Simulation summary

Y2MgCo2 (C2/c); r2SCAN + spin-orbit coupling; Y orbital magnetic moment (spin quantization axis along b) -0.001 Bohr magnetons; Co orbital magnetic moment (spin quantization axis along b) 0.063 Bohr magnetons